DFT results

lithium manganese oxide (Li₂Mn₂O₇) (C2/c) by r2SCAN+rVV10 => enthalpy of formation -1.61 eV per atom
C26H20Eu2N4O18 (P-1) by r2SCAN+rVV10 => second-order elastic constant C24 6.4 GPa, second-order elastic constant C25 -1.4 GPa, second-order elastic constant C26 -11.2 GPa, second-order elastic constant C34 0.7 GPa, second-order elastic constant C35 -4.8 GPa, second-order elastic constant C36 -1.0 GPa
m-ZrO₂, complex of a Ge atom occupying a Zr lattice site and an Al atom occupying a Zr lattice site by HSE (remark: the host may rearrange around Al_Zr–Ge_Zr(+2); shallow levels aren't counted) => maximum stable defect charge q 2 e
bismuth indium oxide (Bi₃InO₆) (R3̄), (213̄4) slab, O-terminated, with O and Bi₂O beneath by r²SCAN => E − E_VBM of occupied surface states 0.26 eV, scalar surface stress ½ Tr f (positive if tensile) 0.9 N/m
Cs2InBi2 (C2/m) by r2SCAN+rVV10 => real dielectric function ε1(633 nm) 7.4, optical dielectric constant (imaginary part, 633 nm) 9.5
Pd7Zn (I4/mmm) by r²SCAN => absorptive part ε2 of the interband dielectric function averaged from 800 to 2500 nm 49
potassium silver carbide (KAgC₂) (P4/mmm), -1.5% equibiaxial strain in (110) by HISS => min. optical phonon freq. at Γ (imag. as negative) 69.23 cm⁻¹
AgIn₂S₃Cl (R3̄m) by r²SCAN => Vzz(Cl) -0.75 ×10²¹ V/m², EFG asymmetry (Cl) 0.00, magnitude of the Cl quadrupole coupling constant 1.48 MHz, highest NQR transition frequency for Cl 0.739 MHz
magnesium neptunium ruthenium oxide (MgNpRuO₆) (P321) by r²SCAN => computed minimum vertical gap between the valence and conduction bands 0.21 eV
scandium copper silicide (ScCuSi) (P6̄2m) by r²SCAN => exothermicity of reaction with solid S 3.08 eV per S atom, first-stage gravimetric S uptake capacity 7.0 %
In-Sc-Zr compound In₂Sc₂Zr (I4/mmm) by GGA-PBEsol => enthalpy of formation -0.16 eV per atom
Nb3MoRu2 (Cmmm) by HISS => min. optical phonon freq. at Γ (imag. as negative) 130.0 cm⁻¹
V-Rh-Pd compound VRh₂Pd (P4/mmm) by r²SCAN => 450 nm reflectance 71 %, 550 nm reflectance 71 %, 633 nm reflectance 71 %, 650 nm reflectance 71 %
La-Cu-Zn compound LaCuZn₂ (R3m), lattice fixed to that of LaPtZn₂ by GGA-PBEsol => basal-plane ρλ 12.84 10⁻¹⁶ Ω m², ρλ along the c-axis 22.71 10⁻¹⁶ Ω m²
C₁₂H₈Cl₃NO₂S (P1̄) by r2SCAN+rVV10 => 2p-projected electron count per C site in the occupied bands 2.7, mean energy of the filled carbon 2p states measured from the valence band edge -5.01 eV, 1s-projected electron count per H site in the occupied bands 0.6, mean energy of the filled hydrogen 1s states measured from the valence band edge -6.25 eV, 2p-projected electron count per O site in the occupied bands 4.8, mean energy of the filled oxygen 2p states measured from the valence band edge -3.95 eV
cesium lead iridium hydride (CsPbIrH₆) (P3m1) by LDA => V/N 14.2 Å^3/atom